Computed values

ordered Ga0.6Al0.4P0.8Sb0.1As0.1 (Pm) by PET-OMat-S (machine-learned potential) → volume per atom 22 Å3/atom
Pb2TiO4 (P42/mbc) by r²SCANh → volume per atom 16 Å3/atom
Ta5Nb5Mo2 (C2/m) by DFT (r2SCAN) → volume per atom 18 Å3/atom
Tb2FeC4 (Ibam) by DFT (r2SCAN) → volume per atom 13 Å3/atom
HfZrTiSiSe8 (I-4) by AM05 → volume per atom 22 Å3/atom
Mg3Al2SiO8 (Cm) by DFT (r2SCAN) → volume per atom 10 Å3/atom
NbCo4In (F-43m) by DFT (r2SCAN) → volume per atom 13 Å3/atom
Ti4FeS4 (I4/m) by DFT (PBEsol) → volume per atom 15 Å3/atom